Calculated properties

Q: What does r2SCAN give for MoMn (space group R-3m, no. 166)?
A: The magnetic moment is 0.0 μB per atom.

Q: What does r2SCAN give for Ni6GaSn (space group P-6m2, no. 187)?
A: The magnetic moment is 0.0 μB per atom.

Q: What does r2SCAN give for La2YCo2 (space group C2/c)?
A: The magnetic moment is 0.0 μB per atom.

Task: estimate the r2SCAN result for CsBeMnS3 (space group Cmcm).
Answer: magnetic moment 0.0 μB per atom

Q: What does r2SCAN give for Cr2Ni9Ir (space group P-1)?
A: The magnetic moment is 0.4 μB per atom.

Task: estimate the r2SCAN result for wurtzite CuI (space group P63mc, no. 186).
Answer: magnetic moment 0.0 μB per atom

Q: What does HSE06+D3 give for Ca2CdSb2 (space group Pnma, no. 62)?
A: The magnetic moment is 0.0 μB per atom.

Q: What does r2SCAN give for SrEuAl3O7 (space group Cmm2, no. 35)?
A: The magnetic moment is 0.5 μB per atom.

Q: What does r2SCAN give for WFeNi14 (space group P4/mmm, no. 123)?
A: The magnetic moment is 0.7 μB per atom.

Task: estimate the r2SCAN result for ordered Cs2Ga0.5Al0.5Bi2 (space group Pnma, no. 62).
Answer: magnetic moment 0.0 μB per atom

Q: What does r2SCAN give for Sc3FeC4 (space group Immm, no. 71)?
A: The magnetic moment is 0.1 μB per atom.

Q: What does r2SCAN give for Ca4VO5 (space group R-3m, no. 166)?
A: The magnetic moment is 0.0 μB per atom.

Task: estimate the r2SCAN+D4 result for MoBr2Cl2 (space group Immm, no. 71).
Answer: magnetic moment 0.2 μB per atom

Task: estimate the r2SCAN result for Cu4ZrSe4 (space group P-43m, no. 215).
Answer: magnetic moment 0.0 μB per atom

Task: estimate the r2SCAN result for BaZn2Sb2 (space group Pnma).
Answer: magnetic moment 0.0 μB per atom

Task: estimate the r2SCAN result for Hf(CN2)2 (space group Pbcn, no. 60).
Answer: magnetic moment 0.0 μB per atom

Task: estimate the v2-sregTM result for Sc2Fe3Ir (space group R-3m, no. 166) (↑↑↓ spin order).
Answer: magnetic moment 0.3 μB per atom

Q: What does r2SCAN give for Ce2US5 (space group Pnma, no. 62)?
A: The magnetic moment is 0.5 μB per atom.

Task: estimate the r2SCAN result for CsCuPu2S4 (space group Cmcm, no. 63).
Answer: magnetic moment 1.2 μB per atom

Q: What does r2SCAN+rVV10 give for C12H9EuN2O8 (space group Cc)?
A: The magnetic moment is 0.2 μB per atom.

Q: What does r2SCAN give for Ho3Pt2Ga9 (space group Immm, no. 71) (remark: 4f moments left out)?
A: The magnetic moment is 0.0 μB per atom.

Task: estimate the r2SCAN+U result for RbCoFeF6 (space group P-1, no. 2).
Answer: magnetic moment 0.0 μB per atom

Task: estimate the r2SCAN+rVV10 result for K2P3 (space group Fmmm, no. 69).
Answer: magnetic moment 0.0 μB per atom

Task: estimate the r2SCAN result for beta-SrSi2 (space group I41/amd, no. 141).
Answer: magnetic moment 0.0 μB per atom